Simulation summary

With r2SCAN+rVV10, we obtain for Sc3Cu3Sb4 (I-43d, #220) a unit-cell volume of 789.6 Å³ and a number of atoms in the cell of 40. Calculations on CaPd6Pb (P4/mmm, #123) with r2SCAN meta-GGA yield a unit-cell volume (16 atoms) of 271.8 Å³. With DFT (PBE), we obtain for BaCa3Se4 (P63/mmc) a unit-cell volume of 459.4 Å³ and a number of atoms in the cell of 16. Calculations on FrFeCoAs2 (P4/nmm, #129) with r2SCAN meta-GGA yield a unit-cell volume of 234.5 Å³ and a number of formula units Z of 2. Calculations on MgZn2Se2Te (P3m1, #156) with PET-OMAD-S (machine-learned potential) yield a unit-cell volume (Z = 1) of 153.5 Å³. Calculations on Cu2Se3 (P2_1/m, #11) with HSE06+D3 yield a unit-cell volume (Z = 2) of 214.8 Å³ and a volume per atom of 21.48 Å³. With r2SCAN0, we obtain for Co2MnGe (Fm-3m, #225) a unit-cell volume of 206.7 Å³ and a number of formula units Z of 4. Calculations on Zr3InB (Pm-3m, #221) with PET-MAD-S 1.6 (machine-learned potential) yield a unit-cell volume of 101.7 Å³, a number of atoms in the cell of 5 and a volume per atom of 20.34 Å³. With r2SCAN meta-GGA, we obtain for Ti6RuB2 (Cmmm, #65) a unit-cell volume of 245.9 Å³, a number of formula units Z of 2 and a volume per atom of 13.66 Å³. With DFT-LDA, we obtain for NaLiSe (R-3m) a unit-cell volume (hexagonal axes) of 348.8 Å³ and a number of formula units Z of 6. Calculations on Ba3BrCl5 (Amm2, #38) with optB88-vdW yield a unit-cell volume of 545.2 Å³ and a number of formula units Z of 2. With DFT (PBEsol), we obtain for CaCdOS (Pmm2, #25) a unit-cell volume (Z = 2) of 143.0 Å³. Calculations on BaSr2FeO5 (Immm, #71) with PET-OMat-S (machine-learned potential) yield a unit-cell volume of 276.5 Å³ and a number of atoms in the cell of 18. With SevenNet-0 (machine-learned potential), we obtain for Zr3Ge3N8 (R-3m) a unit-cell volume (hexagonal axes) of 509.4 Å³ and a number of atoms in the cell of 42. Calculations on Nb3Se5Cl7 (P2_1/m, #11) with revPBE+D3 yield a unit-cell volume (Z = 2) of 705.3 Å³. With r2SCAN meta-GGA, we obtain for HfZrSi2 (P4/mmm) a unit-cell volume (4 atoms) of 77.47 Å³. Calculations on BeSiAsP (Pmm2, #25) with r2SCAN meta-GGA yield a unit-cell volume (Z = 1) of 70.96 Å³. Calculations on ZnMn4O5 (I-4, #82) with r2SCAN+U yield a unit-cell volume of 259.2 Å³ and a number of atoms in the cell of 20. Calculations on Y2Ti2Si3 (C2/c, #15) with r2SCAN meta-GGA yield a unit-cell volume of 2653 Å³ and a number of formula units Z of 20. With rev-vdW-DF2, we obtain for cesium strontium chloride (Cm, #8) (remark: doubtful) a unit-cell volume of 363.5 Å³ and a number of atoms in the cell of 10. With PET-OMAD-S (machine-learned potential), we obtain for LuCuNI (P3m1, #156) a unit-cell volume of 77.22 Å³, a number of formula units Z of 1 and a volume per atom of 19.31 Å³. With r2SCAN meta-GGA, we obtain for Be4WO7 (F-43m) a unit-cell volume (Z = 4) of 437.3 Å³. Calculations on HfTaCo (F-43m) with r2SCAN meta-GGA yield a unit-cell volume (Z = 4) of 218.4 Å³. With PET-OMat-S (machine-learned potential), we obtain for In5N4As (Imm2, #44) a unit-cell volume of 362.9 Å³ and a number of formula units Z of 2. Calculations on TaVO5 (I4mm) with WC yield a unit-cell volume (14 atoms) of 237.5 Å³. Calculations on PbCeCu2Cl8 (P-1, #2) with r2SCAN+rVV10 yield a unit-cell volume (12 atoms) of 316.9 Å³ and a volume per atom of 26.41 Å³. Calculations on Ti3Ir2NiGa3 (P-62m, #189) with DFT (PBEsol) yield a unit-cell volume (9 atoms) of 128.8 Å³ and a volume per atom of 14.31 Å³. Calculations on NaInSe2 (R-3m, #166) with DFT-LDA yield a unit-cell volume (hexagonal axes) of 277.4 Å³ and a number of atoms in the cell of 12. With r2SCAN+rVV10, we obtain for C28H32N16 (P-1, #2) a unit-cell volume (Z = 1) of 675.6 Å³. With r2SCAN meta-GGA, we obtain for Al6P3SbAs2 (Pm, #6) a unit-cell volume (12 atoms) of 271.3 Å³ and a volume per atom of 22.61 Å³. Calculations on NiAs-type chromium(II) telluride with PET-OMat-S (machine-learned potential) (remark: not the ground state) yield a unit-cell volume (4 atoms) of 93.15 Å³. Calculations on InGa2BAs3P (Cm, #8) with DFT (PBEsol) yield a unit-cell volume of 332.7 Å³ and a number of formula units Z of 2.